First-principles data

Formula & Symmetry & Case & Method & Surface electron affinity χ [eV] \\
\hline
SrRuO$_3$ & C2/m & (001) facet, Sr termination above O, from the bulk band edges & r²SCAN & 4.09 \\